Compound & Symmetry & Case & Theory & Result & observed \\
\hline
BeB2C2 & Pmmn & - & r2SCAN & average Bader volume per Be atom 1.8 Å3; average Bader volume per B atom 2.8 Å3; average Bader volume per C atom 15.8 Å3 & - \\
Al₄CoGd₂Ge₂ & I4/mmm, No. 139 & - & r2SCAN & mean atoms-in-molecules (AIM) charge on Gd 1.36 e; mean atoms-in-molecules (AIM) charge on Co -4.36 e; mean atoms-in-molecules (AIM) charge on Al 1.43 e; mean atoms-in-molecules (AIM) charge on Ge -2.04 e & - \\
Ga₂NiSc & Cmcm, No. 63 & - & r2SCAN & Ni quadrupolar coupling magnitude 11.1 MHz; highest NQR transition frequency for Ni 5.74 MHz; electric field gradient Vzz at Ga 5.24 ×10²¹ V/m²; asymmetry parameter of the electric field gradient at Ga 0.06; Ga quadrupolar coupling magnitude 21.7 MHz; highest NQR transition frequency for Ga 10.8 MHz & - \\
(001) ReWB₄ surface & Pmma, No. 51 & - & r2SCAN & surface energy 3.2 J/m^2 & - \\
niobium dioxide (NbO₂) & C2/m, No. 12 & - & r2SCAN & bulk modulus B0 181 GPa & NbO2 (phase not stated): bulk modulus = 236 GPa (298 K, adiabatic) \\
KLiFeCl5 & C2/c & - & HSE06 & calculated minimum direct band gap 2.92 eV & - \\
Pd₁₂MnZr₃ & P4/mmm, No. 123 & - & r2SCAN & net spin moment 0.0 Bohr magnetons per atom & - \\
Cu2In2O5 & Pna21 & - & r2SCAN & average Cu vibrational frequency ωav 212 1/cm; average In vibrational frequency ωav 170 1/cm; average O vibrational frequency ωav 431 1/cm & - \\
ordered Mg₀.₂₅Hg₀.₇₅S₀.₆₂₅Se₀.₃₇₅ & P3m1, No. 156 & - & PBEsol & cell volume per atom 26 Å³/atom & - \\
ZnV2O6 & C2 & +0.75% biaxial strain in the (100) plane & PET-OMat-S (machine-learned potential) & cell volume per atom 15 Å³/atom & - \\
InAu₇Ca₂ & P4̄m2, No. 115 & - & r2SCAN & plasma frequency ωp 4.75 eV; Fermi-surface rms average of vF 8.04 ×10⁵ m/s; ρ0 × λ 18.5 ×10⁻¹⁶ Ω m²; smallest principal plasma frequency 4.66 eV; ħω_p (max) 4.93 eV; product of bulk resistivity and mean free path (ρ0λ) along the optimal axis 16.4 ×10⁻¹⁶ Ω m² & - \\
Ga₅In₂Sb₄As₃ & Cm, No. 8 & - & PBEsol & cell volume per atom 28 Å³/atom & - \\
ordered Mg₀.₅Zn₀.₅S₀.₇₅Se₀.₂₅ & P3m1, No. 156 & - & WC & formation energy -1.1 eV/atom & - \\
SnIn₂O₅ & Cmcm, No. 63 & substitutional chlorine impurity at the oxygen site (Cl_O), site (0, 0.05, 0.12), multiplicity 8, Wyckoff letter f & HSE06 & ε(+1/0) − Ev 2.89 eV; Ec − ε(+1/0) 0.03 eV & - \\
coesite (silicon dioxide) & - & copper in an interstitial position (Cuᵢ) & HSE06 & ε(+2/+1) − Ev 1.38 eV; Ec − ε(+2/+1) 6.32 eV; ε(+1/0) − Ev 6.04 eV; Ec − ε(+1/0) 1.67 eV; ε(0/-1) − Ev 6.07 eV; Ec − ε(0/-1) 1.64 eV & - \\
AgTi₄SiN₂ & P6̄m2, No. 187 & - & HSE06 & calculated band gap 0.0 eV & - \\